Crystal	Symmetry	Theory	Energy gap at the r²SCAN level with spin–orbit interaction [eV]
CdIn4P4Se	I-4	r²SCAN with spin-orbit coupling	0.93